Gd1 Ge2 Mn2 in #139, (001) slab by r2SCAN meta-GGA (remark: on the Gd side of (001), N next to Gd, H to Gd and Ge) → r2SCAN NH3(g) dissociative chemisorption barrier 0.22 eV, r2SCAN NH3* dissociation barrier 1.05 eV, DFT-r2SCAN transition-state energy for bond cleavage in NH3 0.222 eV
C16H12K2O6 in P21/c by r2SCAN+rVV10 → zz component of the K electric-field-gradient tensor in its principal axis system 2.25 ×10²¹ V/m², η of the EFG at K 0.34, magnitude of e²qQ/h at the K site 3.29 MHz, highest nuclear quadrupole resonance frequency of potassium 1.67 MHz
Cu1 Ga1 Si2 Sr1 in #119, (100) slab, t_film = 6.4 Å by DFT (PBEsol) → surface energy γ 0.88 J m-2
Li1 Pu1 Se4 Sr2 in #10 by r2SCAN+rVV10 shifted to the HSE06 gap → index of refraction at 37° to the a-axis for a wavelength of 589 nm 2.37, RI at 589 nm (18° from the c axis) 2.54, refractive index nb at 589 nm 2.64
HoAgTe2 in P-421m by r2SCAN+rVV10 and r2SCAN → maximum longitudinal piezoelectric coefficient e33* 0.31 C m⁻², maximum d33 over all directions 4.2 pC/N, maximum shear piezoelectric coefficient d 14.5 pC/N, absolute value of the hydrostatic piezoelectric modulus dh 0.0 pC/N, largest longitudinal piezoelectric voltage constant 26.5 mV m/N, highest thickness coupling coefficient k_t² 0.7 %
Tl2AgNpS4 in P2/m by r2SCAN meta-GGA → formation energy -0.87 eV atom⁻¹
Bi1 Fe2 I8 in #8 by r2SCAN+U+rVV10 → calculated Eg (direct) 1.07 eV, bandgap calculated with spin–orbit coupling (SOC) 0.86 eV
Cu3 Ru1 Y4 in #123, (110) slab, t_film = 9.6 Å by r2SCAN meta-GGA → vacuum work function 3.38 eV